Compound & Symmetry & Theory & Result \\
\hline
C15 NbCr2 & Fd-3m & r2SCAN meta-GGA & cell volume V 330.5 Å³; number of atoms in the cell 24 \\
orthorhombic palladium monosilicide & - & PET-OMat-S (machine-learned potential) & cell volume V 120.4 Å³; number of formula units Z 4 \\
Ga7Ge2 & I4/mmm & r2SCAN meta-GGA & cell volume V (Z = 2) 358.9 Å³; volume per atom 19.94 Å³ \\
MgCd2Zn3O6 & R3 & r2SCAN meta-GGA & cell volume V (hexagonal axes, Z = 3) 473.4 Å³ \\
TmLa2O4I & P4/mmm & r2SCAN meta-GGA & cell volume V (Z = 1) 157.5 Å³ \\
Sc8Te11Se & C2 & HSE06 hybrid DFT & cell volume V (40 atoms) 1184 Å³; volume per atom 29.61 Å³ \\
Sr3LiAu2Sn3 & R32 & PET-OMAD-S (machine-learned potential) & cell volume V (hexagonal axes) 707.9 Å³; number of formula units Z 3 \\
HfZrCu & P4/mmm & r2SCAN meta-GGA & cell volume V (6 atoms) 113.5 Å³; volume per atom 18.92 Å³ \\
MgCu2Ga & P4/mmm & AM05 & cell volume V (Z = 1) 55.47 Å³ \\
Ti2Pt & I4/mmm & PET-MAD-S 1.6 (machine-learned potential) & cell volume V 95.12 Å³; number of atoms in the cell 6; volume per atom 15.85 Å³ \\
Ti5Fe4Al7 & P4mm & GGA-PBE & cell volume V 229.3 Å³; number of formula units Z 1; volume per atom 14.33 Å³ \\
cubic CsSnCl3 & Pm-3m & r2SCAN meta-GGA & cell volume V (Z = 1) 173.4 Å³ \\
scandium aluminate (ScAlO3) & R-3c & DFT-LDA & cell volume V (hexagonal axes, 30 atoms) 275.0 Å³ \\
SrCuSF & P4/nmm & PET-MAD-S 1.6 (machine-learned potential) & cell volume V 134.2 Å³; number of atoms in the cell 8 \\
CoSbF6 & P4/mmm & r2SCAN+U+rVV10 & cell volume V (8 atoms) 137.0 Å³ \\
Mg3Y3PtAgAl & P-6 & BEEF-vdW & cell volume V 208.5 Å³; number of formula units Z 1; volume per atom 23.17 Å³ \\
BaLuF5 & P4/nbm & r2SCAN meta-GGA & cell volume V (14 atoms) 192.9 Å³ \\
ZrCo2Be & Fm-3m & GGA-PBE & cell volume V 201.0 Å³; number of atoms in the cell 16 \\
hexagonal Ag2O & P-3m1 & r2SCAN+rVV10 & cell volume V 41.79 Å³; number of formula units Z 1 \\
ZrCoNiZn & I-4m2 & r2SCAN meta-GGA & cell volume V 109.0 Å³; number of atoms in the cell 8; volume per atom 13.62 Å³ \\
TaV3CN3 & P4mm & PET-OMat-S (machine-learned potential) & cell volume V (Z = 1) 76.09 Å³ \\
Mo2Sn3Se10 & C2/m & rev-vdW-DF2 & cell volume V (Z = 2) 720.1 Å³ \\
PtRh3Al4 & Im-3m & MACE-MPA-0 (machine-learned potential) & cell volume V (Z = 2) 220.3 Å³; volume per atom 13.77 Å³ \\
CuAlSeS & Pmc21 & r2SCAN+rVV10 & cell volume V 157.3 Å³; number of atoms in the cell 8 \\